When NaCeAu2P2 (P-3m1) is calculated with hybrid DFT (HSE06), the calculated band-gap energy is 0.00 eV.
We ran EV93 on Cu4ZnCdGe2S2Se6 (Cm, No. 8) (at a pressure of 4.5 GPa) and found that its calculated band-gap energy is 0.54 eV.
We ran hybrid DFT (HSE06) on Sr6In2O (Fm-3m, No. 225) (-0.5% uniaxial strain parallel to [111]) and found that its calculated band-gap energy is 0.00 eV.
When Zn2SSe (P-4m2, No. 115) (biaxial ε∥ = +0.8%, (001) plane) is calculated with DD-RSH-CAM, the calculated band-gap energy is 3.41 eV.
When YZnPO (R-3m) is calculated with DD-r2SCANH with spin-orbit coupling, the calculated band-gap energy is 2.21 eV.
We ran DFT (LDA) on CaCo3SnGe (P-6m2, No. 187) (at the lattice parameters of CaRh3SnGe) and found that its calculated band-gap energy is 0.00 eV.
We ran DFT (r2SCAN) on Hf5AuSb3 (P63/mcm, No. 193) and found that its calculated band-gap energy is 0.00 eV.
We ran hybrid DFT (HSE06) on RuAl7 (P-1, No. 2) and found that its calculated band-gap energy is 0.00 eV.
When Rb2TcCl6 (Fm-3m) is calculated with hybrid DFT (HSE06), the calculated band-gap energy is 3.13 eV.
When BaNiF6 (R-3m) is calculated with hybrid DFT (HSE06), the calculated band-gap energy is 4.32 eV.
We ran hybrid DFT (HSE06) on NaTlSr2Cl6 (R3, No. 146) and found that its calculated band-gap energy is 5.31 eV.
When Rb2K2Ag2AsP (P1) (P1 order with 67% unlike pairs) is calculated with hybrid DFT (HSE06), the calculated band-gap energy is 1.88 eV.
When CaYSi4 (P6/mmm, No. 191) is calculated with DFT-PBEsol, the calculated band-gap energy is 0.00 eV.
When KRaBiTeO6 (P4/nmm, No. 129) is calculated with DFT (r2SCAN), the calculated band-gap energy is 2.04 eV.
We ran HISS+SOC on TaPd2 (Immm, No. 71) and found that its calculated band-gap energy is 0.00 eV.
We ran DFT (r2SCAN) on SmRu2B2 (Fddd, No. 70) (remark: 4f levels left out) and found that its calculated band-gap energy is 0.00 eV.